crystal  method  remark  result
rhombohedral Al$_2$O$_3$(0001) on a rhombohedral BaSiF$_6$(11$\bar{2}$0) substrate  r²SCAN+rVV10  -  ideal work of separation 0.904 J m⁻²; shortest interatomic distance across the interface 1.78 angstrom; interface dipole -1.36 eV
rhombohedral CaSnO$_3$(01$\bar{1}$2) on a cubic GaP(110) substrate  r²SCAN+rVV10  -  ideal work of separation 1.25 J m⁻²; shortest interatomic distance across the interface 1.91 angstrom; interface dipole -1.85 eV
Cu(111) on W2C(101) (ζ-Fe2N structure)  r²SCAN+rVV10  -  ideal work of separation 3.44 J m⁻²; work of adhesion (lesser of the work of separation and twice the metal surface energy) 3.44 J m⁻²; equilibrium interface separation d$_{eq}$ 1.76 angstrom
cubic Ca$_3$BiN(110) on a hexagonal LiNbO$_2$(0001) substrate  r²SCAN+rVV10  -  ideal work of separation 1.00 J m⁻²; shortest interatomic distance across the interface 2.38 angstrom; interface dipole 1.29 eV
rhombohedral InSe(0001) on a trigonal Rb$_2$PtC$_2$(11$\bar{2}$0) substrate  r²SCAN+rVV10  -  ideal work of separation 0.362 J m⁻²; shortest interatomic distance across the interface 3.29 angstrom; interface dipole 1.39 eV
tetragonal ZrS(001) on a monoclinic Pd$_7$Se$_2$(10$\bar{1}$) substrate  r²SCAN+rVV10  -  ideal work of separation 1.60 J m⁻²; shortest interatomic distance across the interface 2.25 angstrom; contact potential across the interface -1.56 eV
cubic C(100) on a tetragonal Bi$_2$MgO$_6$(100) substrate  r²SCAN+rVV10  -  ideal work of separation 3.35 J m⁻²; shortest interatomic distance across the interface 1.35 angstrom; interface dipole -1.78 eV
I4/mcm CuAl2(101) on Pnma SnS(100)  r²SCAN+rVV10  this method failed a lab check: work of separation  ideal work of separation 0.71 J m⁻²
P-4m2 AlInP2(100) [zincblende (110)] on P63mc InN(11-20)  r²SCAN+rVV10  -  ideal work of separation 1.80 J m⁻²; shortest interatomic distance across the interface 1.81 angstrom; interface dipole 1.03 eV
P21/c NdPO4(001) on I41/amd LuVO4(100)  r²SCAN+rVV10  -  ideal work of separation 1.49 J m⁻²; shortest interatomic distance across the interface 2.23 angstrom; interface dipole -0.38 eV
R3m InSe(0001) on I-42d SiO2(001)  r²SCAN+rVV10  -  ideal work of separation 0.68 J m⁻²; shortest interatomic distance across the interface 2.08 angstrom; interface dipole -2.15 eV
tetragonal V$_5$Si$_3$(101) on a monoclinic Nb$_6$C$_5$(11$\bar{1}$) substrate  r²SCAN+rVV10  -  ideal work of separation 4.67 J m⁻²; shortest interatomic distance across the interface 1.96 angstrom; contact potential across the interface 0.238 eV
P63mc MgTe(11-20) on P21/m Zn3Mo2O9(001)  r²SCAN+rVV10  -  ideal work of separation 1.08 J m⁻²; shortest interatomic distance across the interface 1.94 angstrom; interface dipole -1.14 eV
cubic SrTe(100) on a cubic RbBr(100) substrate  r²SCAN+rVV10  -  ideal work of separation 0.514 J m⁻²; shortest interatomic distance across the interface 3.27 angstrom; interface dipole 1.34 eV
monoclinic Pd$_7$Se$_2$(10$\bar{1}$) on an orthorhombic MoO$_3$(100) substrate  r²SCAN+rVV10  this method failed a lab check: work of separation  ideal work of separation 0.686 J m⁻²
C2/m NbAs2(20-1) on Pnma Cr3C2(001)  r²SCAN+rVV10  -  ideal work of separation 3.43 J m⁻²; shortest interatomic distance across the interface 2.32 angstrom; contact potential across the interface 0.441 eV
cubic Ca$_2$Ta$_2$O$_7$(110) on a cubic Rb$_2$PbCl$_6$(110) substrate  r²SCAN+rVV10  -  ideal work of separation 0.604 J m⁻²; shortest interatomic distance across the interface 2.81 angstrom; interface dipole -0.771 eV
tetragonal Cu$_2$ZnGeSe$_4$(103) on a tetragonal AgAlS$_2$(103) substrate  r²SCAN+rVV10  -  ideal work of separation 1.51 J m⁻²; shortest interatomic distance across the interface 2.25 angstrom; interface dipole -0.86 eV
hexagonal AlN(10$\bar{1}$0) on a cubic BP(100) substrate  r²SCAN+rVV10  -  ideal work of separation 2.39 J m⁻²; shortest interatomic distance across the interface 1.41 angstrom; interface dipole -0.800 eV
hexagonal Ti$_2$AlN(0001) on an orthorhombic Co$_2$Si(100) substrate  r²SCAN+rVV10  -  ideal work of separation 5.47 J m⁻²; shortest interatomic distance across the interface 2.15 angstrom; contact potential across the interface 0.82 eV
film of Os(0001) on Co-terminated FeSi-structured CoSi(111)  r²SCAN+rVV10  -  ideal work of separation 4.09 J m⁻²; work of adhesion (lesser of the work of separation and twice the metal surface energy) 4.09 J m⁻²; contact angle (CA) 83 °; equilibrium interface separation d$_{eq}$ 1.85 angstrom
cubic ScN(100) on a trigonal CaI$_2$(0001) substrate  r²SCAN+rVV10  -  ideal work of separation 0.26 J m⁻²; shortest interatomic distance across the interface 3.43 angstrom; interface dipole 0.27 eV
orthorhombic SrSnO$_3$(001) on a cubic BeTe(110) substrate  r²SCAN+rVV10  -  ideal work of separation 1.78 J m⁻²; shortest interatomic distance across the interface 1.47 angstrom; interface dipole -0.381 eV
rhombohedral TiNb$_3$O$_6$(11$\bar{2}$0) on a cubic PbTe(100) substrate  r²SCAN+rVV10  -  ideal work of separation 0.54 J m⁻²; shortest interatomic distance across the interface 2.40 angstrom; interface dipole 0.00 eV